DFT results

LaFeIrGa2 (I-4m2)
functional: DFT-PBEsol
remark: another spin order may be lower
total magnetic moment: 1.84 μB/formula unit